Computed values

With HSE06+D3, we obtain for Ba$_{2}$HgS$_{5}$ (Pnma, No. 62) a formation energy of -1.39 eV atom⁻¹.

Calculations on Pd$_{2}$CuBi (P4/mmm, No. 123) with r2SCAN meta-GGA yield a formation energy of -0.08 eV atom⁻¹.

With r2SCAN meta-GGA, we obtain for ordered Sr$_{0.75}$Ca$_{0.25}$Ir$_{2}$ (R3m, No. 160) a formation energy of -0.37 eV atom⁻¹.

With r2SCAN meta-GGA, we obtain for dolomite (CaMg(CO$_{3}$)$_{2}$) a formation energy of -2.33 eV atom⁻¹. In the lab, CaMg(CO3)2 (R-3) shows a formation enthalpy of -2324.5 kJ/mol (dolomite, 298 K).

With mBEEF, we obtain for AcCuTeO6 (P312) a formation energy of -1.92 eV atom⁻¹.

With r2SCAN meta-GGA, we obtain for Zr2ZnN (Cmcm) a formation energy of -1.15 eV atom⁻¹.

With r²SCAN+rVV10, we obtain for Y$_{2}$C$_{2}$Te (C2/c, No. 15) a formation energy of -0.94 eV atom⁻¹.

With r2SCAN meta-GGA, we obtain for YRu4P2 (P42/mnm) a formation energy of -0.77 eV atom⁻¹.

With HSE06 hybrid DFT, we obtain for Ni$_{2}$PtO$_{4}$ (Cmmm, No. 65) a formation energy of -1.04 eV atom⁻¹.

With DFT (PBEsol), we obtain for CdTiSO6 (P-31c) a formation energy of -1.74 eV atom⁻¹.

With DFT (PBEsol), we obtain for Zn$_{3}$ScInSe$_{6}$ (R3, No. 146) a formation energy of -0.76 eV atom⁻¹.

Calculations on ZnPt2Te2 (R-3m) with r²SCAN+rVV10 yield a formation energy of -0.30 eV atom⁻¹.

With r2SCAN meta-GGA, we obtain for CrPd$_{5}$Sb (P4/mmm, No. 123) a formation energy of -0.29 eV atom⁻¹.

Calculations on YZn$_{17}$Al (R3m, No. 160) with r2SCAN meta-GGA yield a formation energy of -0.11 eV atom⁻¹.

With r2SCAN meta-GGA, we obtain for SrPdAl$_{4}$ (Pmma, No. 51) a formation energy of -0.48 eV atom⁻¹.

Calculations on CuHgO2 (C2/m) with r²SCAN+U yield a formation energy of -0.61 eV atom⁻¹.

With r²SCAN+rVV10, we obtain for LiBaBi (P6$_{3}$/mmc, No. 194) a formation energy of -1.03 eV atom⁻¹.

Calculations on Sr$_{3}$TaO$_{6}$ (P2$_{1}$/c, No. 14) with r2SCAN meta-GGA yield a formation energy of -2.99 eV atom⁻¹.

With r²SCAN+SOC, we obtain for Cs$_{2}$NaInI$_{4}$ (P2/m, No. 10) (remark: doubtful: it includes the strain energy of another functional's geometry) a formation energy of -1.46 eV atom⁻¹.

Calculations on Ti$_{2}$NiP$_{5}$ (Pnma, No. 62) with r2SCAN meta-GGA yield a formation energy of -0.82 eV atom⁻¹.

With r2SCAN meta-GGA, we obtain for SrZn$_{2}$GaGe (Imm2, No. 44) a formation energy of -0.42 eV atom⁻¹.

Calculations on YMnCu$_{4}$ (F-43m, No. 216) with r2SCAN meta-GGA yield a formation energy of -0.16 eV atom⁻¹.

Calculations on CaYS2 (P4/mmm) with LAK yield a formation energy of -2.31 eV atom⁻¹.

With r2SCAN meta-GGA, we obtain for Pm$_{6}$UO$_{12}$ (R-3, No. 148) a formation energy of -3.71 eV atom⁻¹.

Calculations on Na2SrCl4 (Cmc21) with r2SCAN meta-GGA yield a formation energy of -2.40 eV atom⁻¹.

Calculations on Co$_{3}$PtN (Pm-3m, No. 221) with MACE-MPA-0 (machine-learned potential) yield a formation energy of -0.08 eV atom⁻¹.

With HSE06 hybrid DFT, we obtain for Ba$_{3}$BiAsS$_{8}$ (P3m1, No. 156) a formation energy of -1.07 eV atom⁻¹.

Calculations on NaAgThBr$_{6}$ (P4$_{2}$nm, No. 102) with r²SCAN+rVV10 yield a formation energy of -1.55 eV atom⁻¹.

Calculations on BiCuO2 (C2/c) with r²SCAN+U yield a formation energy of -0.99 eV atom⁻¹.

Calculations on CdSiSbAs (I2$_{1}$2$_{1}$2$_{1}$, No. 24) with r2SCAN meta-GGA yield a formation energy of -0.07 eV atom⁻¹.

Calculations on Ba$_{2}$(C$_{3}$O$_{3}$N$_{3}$)(OCN) (P-1, No. 2) with r2SCAN meta-GGA yield a formation energy of -1.34 eV atom⁻¹.

With r2SCAN meta-GGA, we obtain for a random substitutional alloy of Ga$_{0.031}$B$_{0.969}$N (F-43m, No. 216) a formation energy of -1.25 eV atom⁻¹.